formula, symmetry, system, theory, result
ordered Sc0.5Al0.5N, "P-4m2, No. 115", ε_biax = +1% in the (001) plane, WC, volume 12.4 Å³/atom
RaSnF6, F-43m, -, r²SCAN, shear modulus 5 GPa; Young's modulus 15 GPa
wolframite-type GaTaO4, -, "vacant O site, Wyckoff position 4g (0.23, 0.11, 0.92)", HSE06, transition level above valence band (+2/0) 3.71 eV; transition level below conduction band (+2/0) 1.48 eV; transition level above valence band (0/-1) 4.71 eV; transition level below conduction band (0/-1) 0.48 eV; transition level above valence band (-1/-2) 5.03 eV; transition level below conduction band (-1/-2) 0.15 eV
C21H21NO, "P1, No. 1", -, HSE06, computed least direct gap 3.64 eV; computed band gap with spin-orbit coupling 3.52 eV